According to HSE06 with r2SCAN's spin-orbit shift, a bilayer with Mo<sub>x</sub>W<sub>1−x</sub>Se<sub>2</sub> (x = 0.5) on top of WSeTe has a calculated band gap E<sub>g</sub> of WSeTe of 1.49 eV and a calculated band gap E<sub>g</sub> of Mo<sub>0.5</sub>W<sub>0.5</sub>Se<sub>2</sub> of 1.76 eV.
At the HSE06 with r2SCAN's spin-orbit shift level, a bilayer with SnS<sub>2</sub> on top of In2Se3-tet shows a calculated band gap E<sub>g</sub> of In<sub>2</sub>Se<sub>3</sub>-tet of 1.504 eV and a calculated band gap E<sub>g</sub> of SnS<sub>2</sub> of 2.457 eV.